Calculated properties

Q: What does DFT (PBEsol) give for InGa2SbBi2 [P3m1]?
A: The unit cell volume (6 atoms) is 196.4 Å³.

Task: estimate the r2SCAN meta-GGA result for hexagonal CdTe.
Answer: unit cell volume (4 atoms) 139.9 Å³

Task: estimate the MACE-MPA-0 (machine-learned potential) result for Mn5Ge [R32, #155] (remark: not the ground state).
Answer: unit cell volume (hexagonal axes, Z = 3) 204.4 Å³

Q: What does HSE06+D3 give for Al2S3 [R-3m, #166]?
A: The unit cell volume (hexagonal axes, Z = 3) is 262.3 Å³.

Q: What does r2SCAN meta-GGA give for Na3BS3 [C2/c, #15]?
A: The unit cell volume is 573.7 Å³ and the number of atoms in the cell is 28.

Task: estimate the DFT (PBEsol) result for PtCo2Ir2Al5 [Cm, #8].
Answer: unit cell volume 256.7 Å³, number of atoms in the cell 20 and volume per atom 12.84 Å³

Q: What does MACE-MPA-0 (machine-learned potential) give for YNbO4 [P2_1, #4]?
A: The unit cell volume (Z = 2) is 150.4 Å³.

Q: What does r2SCAN meta-GGA give for Mg2PdIn8 [P4/mmm, #123]?
A: The unit cell volume is 258.4 Å³ and the number of atoms in the cell is 11.